Compound; Symmetry; System; Functional; εs
monoclinic ScPO₄·2H₂O; #14; -; DFT (r2SCAN); 6.5
K2CaCl4; C2/m; +2% biaxial strain in the (010) plane; DFT-PBEsol; 6.7